Simulation summary

r2SCAN+rVV10 run on I-4 InPS4 (100) with a Fdd2 Au2O3 (010) overlayer finished: work of separation = 1.26 J m⁻², d_min (film–substrate) = 1.60 Å, dipole-induced potential shift at the interface = 0.15 eV
r2SCAN+U+rVV10 run on FrNaFe2Cl8 (C2/m) finished: ΘCW = -6.5 K
DFT-PBEsol run on GaB4As3PSb (P1), -0.8% [100] uniaxial strain finished: lowest zone-centre optic mode frequency (negative when imaginary) = 143.1 cm-1, mean clamped-ion dielectric constant = 11.47, static refractive index n(0) averaged over directions = 3.386
MACE-MPA-0 (machine-learned potential) run on Ag5Sn (C2) finished: compression modulus = 64 GPa
r2SCAN+U run on Ni15VSi8O32 (Cm) finished: compression modulus = 161 GPa
DFT (r2SCAN) run on PrGa2Al2 (I4/mmm) finished: ρ = 5.60 g/cm^3, energy above the convex hull of competing phases = 1 meV/atom, DOS at the Fermi level = 0.41 per eV per atom
DFT-PBEsol run on AlVO4 (Cmcm) finished: atomic volume = 10.8 A^3/atom
PBEsol+DMFT run on NiAu5In2 (Pmm2) finished: largest screened d-shell local moment in the paramagnetic phase = 0.220 μ_B, largest unscreened (instantaneous) d-shell local moment = 0.990 μ_B, quasiparticle mass enhancement = 1.410
hybrid DFT (HSE06) run on amorphous Y2O3, O vacancy, mean over sites (remark: this method failed its lab check; a learned potential made the glass) finished: charge-state transition level (2+/+) referenced to the VBM = 4.01 eV, charge-state transition level (2+/+) under the CBM = 1.19 eV
DFT (r2SCAN) run on La2HfO5 (Pnma) finished: √⟨u²⟩ per Cartesian component for La at 0 K = 0.032 Å, √⟨u²⟩ per Cartesian component for Hf at 0 K = 0.028 Å, √⟨u²⟩ per Cartesian component for O at 0 K = 0.059 Å
a learned potential run on amorphous Si41Al31Sr19Y9 oxide finished: mass density = 3.168 g/cm^3, atomic density (N) = 70.866 atoms/nm³, average cation CN = 4.857
r2SCAN+U+rVV10 run on CsLiFe2Br8 (C2/m) finished: atomic volume = 33.2 A^3/atom
HSEsol run on YScCu (I4mm) finished: lowest zone-centre optic mode frequency (negative when imaginary) = 115.8 cm-1
DFT (r2SCAN) run on La2Cu (I4/mmm) (remark: metallic, and in good metals electrons carry most of the heat) finished: K/G = 1.98, longitudinal elastic wave velocity (vl) = 3.22 km/s, shear-wave speed cs = 1.77 km/s, mean acoustic wave velocity = 1.97 km/s, characteristic Debye temperature Θ = 191 K, κ_min = 0.40 W/(m·K)
r2SCAN with HSE06 band edges run on BaPr2Sc2O7 (P42/mnm), Zr on Sc's site, in the growth that favours it most (remark: further charges may be stable) finished: E_form (EF at midgap) = -1.47 eV
OFR2 run on V2PdN (R3m) finished: calculated band gap = 0.00 eV
DFT (r2SCAN) run on AgNiO3 (R-3) finished: ρ = 6.66 g/cm^3, energy above the convex hull of competing phases = 122 meV/atom, E_coh = 3.74 eV/atom, DOS at the Fermi level = 0.45 per eV per atom
DFT (r2SCAN) run on HfTi5Fe4 (P4/mmm) finished: distance between the nearest titanium and iron atoms = 2.55 Å, nearest-neighbour Hf–Hf distance = 2.96 Å
DFT-PBEsol run on Tm2Ni2Al (Immm), (010) face, thickness t = 5.3 Å finished: mean nearest-neighbour distance = 2.469 Å, height difference between the highest and lowest nuclei in the film = 4.436 Å, separation of the closest pair of atoms = 2.223 Å
DFT (r2SCAN) run on NaMgF3 (Pnma) finished: electron effective mass along [001] = 0.55 m₀, electron effective mass along a = 0.55 m₀, me* along b = 0.56 m₀
DFT (r2SCAN) run on LaPt2SnSb (P4/nmm) finished: interband contribution to ε2 at 3 eV = 11, interband contribution to ε2 at 5 eV = 7.5
DFT (r2SCAN) run on CaGa2As2O7 (R32) (remark: signs depend on the cell's orientation) finished: second-order non-linear optical coefficient d11 = 2.40 pm/V
hybrid DFT (HSE06) run on ZnHfN2 (I-42d) finished: calculated band gap = 3.24 eV
r2SCAN+rVV10 run on Pnma Ni2Si(101) on R-3m Bi2Te2Se(0001) finished: d_min (film–substrate) = 2.41 Å, dipole-induced potential shift at the interface = 0.541 eV
DFT (r2SCAN) run on KNaGdTaO5 (P4/nmm), at 300 K finished: 50% thermal conductivity accumulation frequency = 46 cm-1, 90% thermal conductivity accumulation frequency = 282 cm-1
TM run on Mg3MnSe2Te2 (R3m) (remark: not the ground state) finished: formation enthalpy = -0.82 eV/atom
DFT (r2SCAN) run on Y6Ni2Pt (Immm) finished: formation enthalpy = -0.47 eV/atom
rMS-RPBEl run on AuCd (Pnma) finished: density of electronic states g(E) within roughly 0.2 eV on either side of the Fermi level = 0.277 states/eV per atom
DFT (r2SCAN) run on ScPd2Cu2 (C2/m) finished: CIELAB lightness L* = 76, redness (a*) = -1, CIE b* = 1, C*ab = 1
HSE06 + SOC run on Pb3O4 (Pbam), conduction electrons finished: peak τ-scaled power factor σS²/τ at 300 K = 5.7 ×10¹⁰ W/(m K² s), peak τ-scaled power factor σS²/τ at 600 K = 15 ×10¹⁰ W/(m K² s), peak τ-scaled power factor σS²/τ at 900 K = 25 ×10¹⁰ W/(m K² s)
r2SCAN+rVV10 with HSE06 band edges run on Ga2AlSb3 (I-4m2), interstitial Sb (Sb_i), in the growth limit that most favours this defect finished: formation energy (charge +1, Fermi level at VBM) = 3.26 eV, formation energy (charge 0, Fermi level at VBM) = 3.27 eV, formation energy (charge -1, Fermi level at VBM) = 4.04 eV, formation energy (charge -2, Fermi level at VBM) = 5.34 eV, formation energy (charge -3, Fermi level at VBM) = 6.58 eV
r2SCAN+U run on Ba2Co(OH)6 (P21/c) finished: electron density-of-states effective mass = 15 m₀, effective density of states in the conduction band at 300 K = 1.5e+21 cm⁻³, spacing of the two lowest conduction bands in the spin channel of the CBM = 0.21 eV, effective hole mass = 12 m₀, hole DOS mass mdh = 12 m₀, effective density of states in the valence band at 300 K = 1e+21 cm⁻³